Calculated properties

Crystal  Space group  Method  Result
TiAgCuAl  F-43m  LDA  volume of the unit cell (16 atoms) 228.6 Å³; volume per atom 14.29 Å³
L12 PtAu3  -  PBE  volume of the unit cell 69.20 Å³; number of atoms in the cell 4
monoclinic GaAlB2AsP3  #6  r²SCAN  volume of the unit cell (8 atoms) 131.9 Å³
UO2Br  Cmcm  r2SCAN+D3(BJ)  volume of the unit cell 333.0 Å³; number of formula units Z 4
tetragonal Ir4Co5Ni  #123  SevenNet-0 (machine-learned potential)  volume of the unit cell (10 atoms) 122.3 Å³
monoclinic ZrTi3Co4Ge4  #6  r²SCAN  volume of the unit cell 168.5 Å³; number of formula units Z 1
hexagonal ScPd2Al  #194  r²SCAN  volume of the unit cell (Z = 2) 135.8 Å³
cubic LaTaTcO6  #216  r²SCAN  volume of the unit cell 484.9 Å³; number of formula units Z 4
trigonal CoPtGa3  #156  r²SCAN  volume of the unit cell 74.05 Å³; number of formula units Z 1
monoclinic InTaF8  #14  r2SCAN+rVV10  volume of the unit cell 626.8 Å³; number of formula units Z 4; volume per atom 15.67 Å³
tetragonal La3Zn2  #139  r²SCAN  volume of the unit cell 286.8 Å³; number of formula units Z 2
rhombohedral Al4C3  R-3m  PET-OMAD-S (machine-learned potential)  volume of the unit cell (hexagonal axes) 241.2 Å³; number of formula units Z 3
monoclinic SrNd2Te4  #10  r2SCAN+rVV10  volume of the unit cell 268.7 Å³; number of formula units Z 1
Ga2PAs  P3m1  PBE+D4  volume of the unit cell 86.15 Å³; number of atoms in the cell 4
orthorhombic RbNiGaF6  #74  PBE+U  volume of the unit cell 553.3 Å³; number of atoms in the cell 36
chalcopyrite BeGeN2  -  MACE-MPA-0 (machine-learned potential)  volume of the unit cell 151.4 Å³; number of atoms in the cell 16; volume per atom 9.462 Å³
tetragonal LiMnAs  #129  PBEsol  volume of the unit cell (Z = 2) 92.96 Å³
monoclinic HgCN2  #14  r2SCAN+rVV10  volume of the unit cell (Z = 4) 240.2 Å³
orthorhombic CuMnNp2O8  #65  r²SCAN  volume of the unit cell 291.1 Å³; number of formula units Z 2; volume per atom 12.13 Å³
LiTlSe2  I-42d  PET-OMAD-S (machine-learned potential)  volume of the unit cell (16 atoms) 428.1 Å³
hexagonal Ti3Mn3GeSi2  #174  r²SCAN  volume of the unit cell 131.0 Å³; number of formula units Z 1; volume per atom 14.56 Å³
NiAu  P4/nmm  r²SCAN  volume of the unit cell 56.36 Å³; number of formula units Z 2; volume per atom 14.09 Å³
Cd3SnS4  P4/mmm  PBEsol  volume of the unit cell (8 atoms) 165.3 Å³
monoclinic Mn2Fe3Pd  #12  MACE-MPA-0 (machine-learned potential)  volume of the unit cell (Z = 2) 148.2 Å³